We ran r2SCAN+rVV10 on potassium pentafluorotellurate(IV) (#57) and found that its unit cell volume is 460.0 Å³ and its number of atoms in the cell is 28. When HfCuGe2 (#129) is calculated with PET-OMAD-S (machine-learned potential), the unit cell volume is 126.6 Å³, the number of atoms in the cell is 8 and the volume per atom is 15.83 Å³. When KVPO4·H2O (#31) is calculated with r2SCAN+U, the unit cell volume is 224.0 Å³ and the number of formula units Z is 2. When YGaN2 (#123) is calculated with PET-OMat-S (machine-learned potential), the unit cell volume (Z = 1) is 51.39 Å³. When Mn3NiSi2 (Pmc21) is calculated with PBE, the unit cell volume (Z = 2) is 138.5 Å³. When MnAu5 (C2/m) is calculated with r2SCAN, the unit cell volume is 206.8 Å³, the number of formula units Z is 2 and the volume per atom is 17.23 Å³. When mercury thioindate (#227) is calculated with r2SCAN, the unit cell volume is 1310 Å³, the number of formula units Z is 8 and the volume per atom is 23.39 Å³. We ran r2SCAN on ordered Ba0.5Sr0.5TiO3 (#225) and found that its unit cell volume (40 atoms) is 494.0 Å³ and its volume per atom is 12.35 Å³. When ordered Hf0.5Zr0.5VS4 (#1) is calculated with MACE-MPA-0 (machine-learned potential), the unit cell volume (12 atoms) is 217.2 Å³. We ran r2SCAN on Tl2NpW3O12 (#166) and found that its unit cell volume (hexagonal axes, 54 atoms) is 887.8 Å³ and its volume per atom is 16.44 Å³. When AlRh2Ni (#123) is calculated with HSE06 (remark: doubtful: a missing or small moment may come from starting with too little spin, or none), the unit cell volume (Z = 1) is 50.22 Å³. When In2GaCrO6 (#146) is calculated with r2SCAN+U, the unit cell volume (hexagonal axes, 30 atoms) is 329.7 Å³ and the volume per atom is 10.99 Å³. When half-Heusler TiNiSb is calculated with MACE-MPA-0 (machine-learned potential), the unit cell volume (12 atoms) is 207.0 Å³ and the volume per atom is 17.25 Å³. We ran PBE on Cu4Mn2SiGeS8 (Pm) and found that its unit cell volume is 304.6 Å³, its number of formula units Z is 1 and its volume per atom is 19.04 Å³. We ran r2SCAN on Co3NiPt12 (#123) and found that its unit cell volume is 231.0 Å³ and its number of formula units Z is 1. We ran PBEsol on Cu2ZnIn2S5 (#8) and found that its unit cell volume (20 atoms) is 409.6 Å³. We ran PBEsol on Ti3Ir2AlO (#227) and found that its unit cell volume (Z = 16) is 1485 Å³. We ran BLYP on SrCaIrPtSn4 (Amm2) and found that its unit cell volume is 414.6 Å³, its number of formula units Z is 2 and its volume per atom is 25.92 Å³. When Al2STe2 (#44) is calculated with PBEsol, the unit cell volume (Z = 2) is 283.9 Å³ and the volume per atom is 28.39 Å³. We ran r2SCAN on Zr4SnC2Se (#187) and found that its unit cell volume (8 atoms) is 138.6 Å³. When silver monoxide (#131) is calculated with MACE-MPA-0 (machine-learned potential), the unit cell volume (4 atoms) is 59.74 Å³ and the volume per atom is 14.93 Å³. When HfSSe (P3m1) is calculated with PET-OMAD-S+D3(BJ) (machine-learned potential), the unit cell volume is 64.11 Å³ and the number of formula units Z is 1. We ran r2SCAN+U on Ag2NiMnO4 (P2/m) and found that its unit cell volume is 94.24 Å³ and its number of atoms in the cell is 8. We ran PBEsol on Ti4CdCu (#59) and found that its unit cell volume is 194.6 Å³ and its number of formula units Z is 2. When Li3TeF (Pm-3m) is calculated with r2SCAN, the unit cell volume is 73.90 Å³ and the number of atoms in the cell is 5. When HoCoSn (Pnma) is calculated with r2SCAN, the unit cell volume (Z = 4) is 247.4 Å³. We ran r2SCAN on MnCoNi2Al4 (#123) (remark: doubtful: a missing or small moment may come from starting with too little spin, or none) and found that its unit cell volume (8 atoms) is 93.50 Å³. When Sn3S (R-3c) is calculated with PBEsol, the unit cell volume (hexagonal axes, Z = 6) is 606.1 Å³. When Ti2S (#189) is calculated with r2SCAN, the unit cell volume (Z = 3) is 127.6 Å³. When LaPd2PtSi (#107) is calculated with r2SCAN, the unit cell volume is 187.2 Å³, the number of atoms in the cell is 10 and the volume per atom is 18.72 Å³. We ran r2SCAN on ordered Hf0.5Zr0.5N (#166) and found that its unit cell volume (hexagonal axes) is 142.1 Å³ and its number of atoms in the cell is 12. We ran LDA on CdZnS2 (Cm) and found that its unit cell volume (16 atoms) is 341.8 Å³.